Calculated properties

formula & symmetry & functional & harmonic heat capacity C$_{V}$ at 298 K (r2SCAN) [J/(mol K)] \\
\hline
MnTh$_{2}$N$_{3}$ & Immm & r2SCAN, harmonic, at constant volume & 123.6 \\
Ni$_{5}$Zn$_{2}$Sn & I4/mmm & r2SCAN, harmonic, at constant volume & 187.2 \\
Ca4ZrTi3Ge4O20 & P-1 & r2SCAN, harmonic, at constant volume & 598 \\
Ti$_{4}$GaC$_{2}$ & P6$_{3}$/mmc & r2SCAN, harmonic, at constant volume & 135.8 \\